Simulation summary

1. monoclinic Y6C2O3N (C2/m): r2SCAN meta-GGA orbital-resolved DOS at E_F for Y 4d (eV⁻¹ per Y atom) 0.24, orbital-resolved DOS at E_F for C 2p (eV⁻¹ per C atom) 0.055, orbital-resolved DOS at E_F for O 2p (eV⁻¹ per O atom) 0.028, orbital-resolved DOS at E_F for N 2p (eV⁻¹ per N atom) 0.030
2. U3TiGe5 (P63/mcm): r2SCAN meta-GGA orbital-resolved DOS at E_F for U 6d (eV⁻¹ per U atom) 0.23, orbital-resolved DOS at E_F for U 5f (eV⁻¹ per U atom) 1.74, orbital-resolved DOS at E_F for Ti 3d (eV⁻¹ per Ti atom) 0.73, orbital-resolved DOS at E_F for Ge 4s (eV⁻¹ per Ge atom) 0.012, orbital-resolved DOS at E_F for Ge 4p (eV⁻¹ per Ge atom) 0.21
3. MgSc2Hf3N6 (C2/m): r2SCAN meta-GGA orbital-resolved DOS at E_F for Sc 3d (eV⁻¹ per Sc atom) 0.36, orbital-resolved DOS at E_F for Hf 5d (eV⁻¹ per Hf atom) 0.33, orbital-resolved DOS at E_F for N 2p (eV⁻¹ per N atom) 0.068
4. tetragonal Ba4SrZn5 (P4/mmm): r2SCAN meta-GGA orbital-resolved DOS at E_F for Ba 5d (eV⁻¹ per Ba atom) 0.89, orbital-resolved DOS at E_F for Sr 4d (eV⁻¹ per Sr atom) 0.82, orbital-resolved DOS at E_F for Zn 3d (eV⁻¹ per Zn atom) 0.005
5. tetragonal Ir3GaAl2 (P4/mmm): r2SCAN meta-GGA orbital-resolved DOS at E_F for Ir 5d (eV⁻¹ per Ir atom) 0.33, orbital-resolved DOS at E_F for Ga 4s (eV⁻¹ per Ga atom) 0.025, orbital-resolved DOS at E_F for Ga 4p (eV⁻¹ per Ga atom) 0.083, orbital-resolved DOS at E_F for Al 3p (eV⁻¹ per Al atom) 0.069
6. orthorhombic Mg6AgZn5 (Cmmm): r2SCAN meta-GGA orbital-resolved DOS at E_F for Ag 4d (eV⁻¹ per Ag atom) 0.027, orbital-resolved DOS at E_F for Zn 3d (eV⁻¹ per Zn atom) 0.004
7. hexagonal Hf3Co2In3 (P-62m): r2SCAN meta-GGA orbital-resolved DOS at E_F for Hf 5d (eV⁻¹ per Hf atom) 0.58, orbital-resolved DOS at E_F for Co 3d (eV⁻¹ per Co atom) 0.40, orbital-resolved DOS at E_F for In 5s (eV⁻¹ per In atom) 0.021, orbital-resolved DOS at E_F for In 5p (eV⁻¹ per In atom) 0.25
8. rhombohedral La8SbAs3Te4 (R-3m): r2SCAN+rVV10 orbital-resolved DOS at E_F for Te 5s (eV⁻¹ per Te atom) 0.002, orbital-resolved DOS at E_F for Te 5p (eV⁻¹ per Te atom) 0.067
9. rhombohedral CaZrSb2 (R-3m): r2SCAN+rVV10 orbital-resolved DOS at E_F for Ca 3d (eV⁻¹ per Ca atom) 0.12, orbital-resolved DOS at E_F for Zr 4d (eV⁻¹ per Zr atom) 0.37, orbital-resolved DOS at E_F for Sb 5s (eV⁻¹ per Sb atom) 0.001, orbital-resolved DOS at E_F for Sb 5p (eV⁻¹ per Sb atom) 0.14
10. monoclinic Gd3Pt2Si4 (C2/m): r2SCAN meta-GGA orbital-resolved DOS at E_F for Gd 5d (eV⁻¹ per Gd atom) 0.57, orbital-resolved DOS at E_F for Gd 4f (eV⁻¹ per Gd atom) 0.032, orbital-resolved DOS at E_F for Pt 5d (eV⁻¹ per Pt atom) 0.22, orbital-resolved DOS at E_F for Si 3p (eV⁻¹ per Si atom) 0.26
11. rhombohedral Y3Ni8Zn (R3m): r2SCAN meta-GGA orbital-resolved DOS at E_F for Y 4d (eV⁻¹ per Y atom) 0.29, orbital-resolved DOS at E_F for Ni 3d (eV⁻¹ per Ni atom) 0.66, orbital-resolved DOS at E_F for Zn 3d (eV⁻¹ per Zn atom) 0.004
12. hexagonal Y2Ru3Si (P6_3/mmc): r2SCAN meta-GGA orbital-resolved DOS at E_F for Y 4d (eV⁻¹ per Y atom) 0.41, orbital-resolved DOS at E_F for Ru 4d (eV⁻¹ per Ru atom) 0.73, orbital-resolved DOS at E_F for Si 3p (eV⁻¹ per Si atom) 0.28
13. tetragonal VFePt2 (P4/mmm): r2SCAN meta-GGA orbital-resolved DOS at E_F for V 3d (eV⁻¹ per V atom) 1.04, orbital-resolved DOS at E_F for Fe 3d (eV⁻¹ per Fe atom) 0.54, orbital-resolved DOS at E_F for Pt 5d (eV⁻¹ per Pt atom) 0.23
14. tetragonal LaSeS (I4/mmm): r2SCAN meta-GGA orbital-resolved DOS at E_F for La 5d (eV⁻¹ per La atom) 0.095, orbital-resolved DOS at E_F for La 4f (eV⁻¹ per La atom) 0.030, orbital-resolved DOS at E_F for Se 4p (eV⁻¹ per Se atom) 0.33, orbital-resolved DOS at E_F for S 3p (eV⁻¹ per S atom) 0.013
15. hexagonal La3RhIrPtSn3 (P-6): r2SCAN meta-GGA orbital-resolved DOS at E_F for La 5d (eV⁻¹ per La atom) 0.53, orbital-resolved DOS at E_F for La 4f (eV⁻¹ per La atom) 0.075, orbital-resolved DOS at E_F for Rh 4d (eV⁻¹ per Rh atom) 0.42, orbital-resolved DOS at E_F for Ir 5d (eV⁻¹ per Ir atom) 0.43, orbital-resolved DOS at E_F for Pt 5d (eV⁻¹ per Pt atom) 0.18, orbital-resolved DOS at E_F for Sn 5s (eV⁻¹ per Sn atom) 0.018
16. monoclinic CaAg11Zn (C2/m): r2SCAN meta-GGA orbital-resolved DOS at E_F for Ca 3d (eV⁻¹ per Ca atom) 0.38, orbital-resolved DOS at E_F for Ag 4d (eV⁻¹ per Ag atom) 0.039, orbital-resolved DOS at E_F for Zn 3d (eV⁻¹ per Zn atom) 0.005
17. LaPdIn4 (Cmcm): r2SCAN meta-GGA orbital-resolved DOS at E_F for La 5d (eV⁻¹ per La atom) 0.49, orbital-resolved DOS at E_F for La 4f (eV⁻¹ per La atom) 0.10, orbital-resolved DOS at E_F for Pd 4d (eV⁻¹ per Pd atom) 0.14, orbital-resolved DOS at E_F for In 5s (eV⁻¹ per In atom) 0.054, orbital-resolved DOS at E_F for In 5p (eV⁻¹ per In atom) 0.23
18. Hf2ZrN (Pnna): r2SCAN meta-GGA orbital-resolved DOS at E_F for Hf 5d (eV⁻¹ per Hf atom) 0.43, orbital-resolved DOS at E_F for Zr 4d (eV⁻¹ per Zr atom) 0.51, orbital-resolved DOS at E_F for N 2p (eV⁻¹ per N atom) 0.041
19. tetragonal Sc5Co2Sn (I4/mcm): r2SCAN meta-GGA orbital-resolved DOS at E_F for Sc 3d (eV⁻¹ per Sc atom) 0.68, orbital-resolved DOS at E_F for Co 3d (eV⁻¹ per Co atom) 0.34, orbital-resolved DOS at E_F for Sn 5s (eV⁻¹ per Sn atom) 0.006, orbital-resolved DOS at E_F for Sn 5p (eV⁻¹ per Sn atom) 0.11
20. monoclinic PtAgSb6 (C2/m): r2SCAN+rVV10 orbital-resolved DOS at E_F for Pt 5d (eV⁻¹ per Pt atom) 0.33, orbital-resolved DOS at E_F for Ag 4d (eV⁻¹ per Ag atom) 0.16, orbital-resolved DOS at E_F for Sb 5s (eV⁻¹ per Sb atom) 0.067, orbital-resolved DOS at E_F for Sb 5p (eV⁻¹ per Sb atom) 0.39
21. hexagonal MoMnGaC (P6_3mc): r2SCAN meta-GGA orbital-resolved DOS at E_F for Mo 4d (eV⁻¹ per Mo atom) 0.66, orbital-resolved DOS at E_F for Mn 3d (eV⁻¹ per Mn atom) 0.84, orbital-resolved DOS at E_F for Ga 4s (eV⁻¹ per Ga atom) 0.033, orbital-resolved DOS at E_F for Ga 4p (eV⁻¹ per Ga atom) 0.10, orbital-resolved DOS at E_F for C 2p (eV⁻¹ per C atom) 0.069
22. trigonal La2Co4GaAl (P-3m1): r2SCAN meta-GGA orbital-resolved DOS at E_F for La 5d (eV⁻¹ per La atom) 0.71, orbital-resolved DOS at E_F for La 4f (eV⁻¹ per La atom) 0.059, orbital-resolved DOS at E_F for Co 3d (eV⁻¹ per Co atom) 0.54, orbital-resolved DOS at E_F for Ga 4s (eV⁻¹ per Ga atom) 0.019, orbital-resolved DOS at E_F for Ga 4p (eV⁻¹ per Ga atom) 0.23, orbital-resolved DOS at E_F for Al 3p (eV⁻¹ per Al atom) 0.27
23. tetragonal Y2Sc2CBi2 (I4/mmm): r2SCAN meta-GGA orbital-resolved DOS at E_F for Y 4d (eV⁻¹ per Y atom) 0.90, orbital-resolved DOS at E_F for Sc 3d (eV⁻¹ per Sc atom) 0.70, orbital-resolved DOS at E_F for C 2p (eV⁻¹ per C atom) 0.060, orbital-resolved DOS at E_F for Bi 6s (eV⁻¹ per Bi atom) 0.008, orbital-resolved DOS at E_F for Bi 6p (eV⁻¹ per Bi atom) 0.073
24. orthorhombic MgPdTe (Pnma): r2SCAN meta-GGA orbital-resolved DOS at E_F for Pd 4d (eV⁻¹ per Pd atom) 0.015, orbital-resolved DOS at E_F for Te 5s (eV⁻¹ per Te atom) 0.004, orbital-resolved DOS at E_F for Te 5p (eV⁻¹ per Te atom) 0.034